1. CaRhF6 [R-3, No. 148]: r²SCAN unit-cell volume (hexagonal axes, 24 atoms) 344.0 Å³, volume per atom 14.33 Å³
2. 1:2 ordered perovskite Ba3CoNb2O9: r²SCAN conventional cell volume 203.8 Å³, number of atoms in the cell 15
3. CaSi2B2O8 [P21/c, No. 14]: r²SCAN cell volume V 547.6 Å³, number of formula units Z 4
4. NaTmBr4 [P2/m, No. 10]: r²SCAN+rVV10 unit-cell volume (Z = 1) 184.1 Å³, volume per atom 30.68 Å³
5. Co4NiIr4 [I4/mmm, No. 139]: r²SCAN unit cell volume (18 atoms) 223.4 Å³, volume per atom 12.41 Å³
6. CeCuSi [P63/mmc, No. 194]: r²SCAN cell volume 122.9 Å³, number of atoms in the cell 6
7. Sn3Pb3C4Ge2 [P3m1, No. 156]: rev-vdW-DF2 unit cell volume (Z = 1) 260.8 Å³
8. kyanite (Al2SiO5) [P-1, No. 2]: PBE0 volume of the conventional unit cell (32 atoms) 293.4 Å³
9. Al2GaN3 [P3m1, No. 156]: SevenNet-l3i5 (machine-learned potential) unit cell volume 131.9 Å³, number of formula units Z 2, volume per atom 10.99 Å³
10. CsBaP [F-43m, No. 216]: PET-OMAD-S (machine-learned potential) volume of the conventional unit cell 479.7 Å³, number of atoms in the cell 12
11. Y2Sc3N5 [I4/mmm, No. 139]: GGA-PBEsol volume of the conventional unit cell 250.6 Å³, number of formula units Z 2
12. Sr2V2O7 [C2/m, No. 12]: r²SCAN volume of the conventional unit cell (Z = 2) 361.7 Å³, volume per atom 16.44 Å³
13. Zn2Gd [Fd-3m]: GGA-PBEsol (remark: not the ground state) volume of the unit cell (Z = 8) 444.8 Å³, volume per atom 18.53 Å³
14. NdMgGa [P-62m, No. 189]: r²SCAN conventional cell volume 218.0 Å³, number of atoms in the cell 9, volume per atom 24.22 Å³
15. YPb2Mn3O8 [P4/mmm, No. 123]: PBE+U cell volume 181.3 Å³, number of formula units Z 1
16. NbO2 [I41/a, No. 88]: r²SCAN unit cell volume 562.0 Å³, number of formula units Z 16
17. Ta2Se2S [P21/m]: r²SCAN cell volume V (Z = 2) 196.5 Å³
18. CaCdZn10 [P6/mmm, No. 191]: GGA-PBE unit cell volume (Z = 1) 212.0 Å³
19. Al3AsSb2 [P63mc, No. 186]: GGA-PBEsol unit cell volume 323.8 Å³, number of atoms in the cell 12
20. ZrTaC2 [P4/mmm]: PET-OMAD-S (machine-learned potential) unit cell volume (4 atoms) 46.82 Å³
21. ScHfCoZn [P4mm]: r²SCAN unit-cell volume 68.04 Å³, number of formula units Z 1, volume per atom 17.01 Å³
22. Ba3BeN2O [P4/mmm, No. 123]: BLYP unit cell volume (Z = 1) 152.7 Å³
23. RuV2O6 [P-1, No. 2]: r²SCAN+U cell volume 724.3 Å³, number of atoms in the cell 72
24. ErAu [Pm-3m]: GGA-PBE cell volume V (Z = 1) 45.40 Å³, volume per atom 22.70 Å³
25. Co3InSn2 [P6/mmm, No. 191]: r²SCAN unit-cell volume (12 atoms) 206.3 Å³
26. MnFe14Al [Cmmm]: GGA-PBEsol unit cell volume 350.1 Å³, number of atoms in the cell 32, volume per atom 10.94 Å³
27. CuSnO2 [P4mm, No. 99]: PBE+D3(BJ) unit cell volume 60.35 Å³, number of formula units Z 1
28. Na2YScTe4 [P2/m]: r²SCAN conventional cell volume 243.3 Å³, number of formula units Z 1, volume per atom 30.41 Å³
29. monoclinic HfO2 [P21/c]: GGA-PBEsol unit cell volume 135.4 Å³, number of atoms in the cell 12
30. SnGeSi4 [I-4m2, No. 119]: GGA-PBEsol cell volume V 270.7 Å³, number of atoms in the cell 12
31. TiWO5 [I4/m]: r²SCAN+rVV10 unit cell volume 1445 Å³, number of formula units Z 16
32. In4Sb3As [I-42m]: GGA-PBE unit-cell volume 433.6 Å³, number of formula units Z 2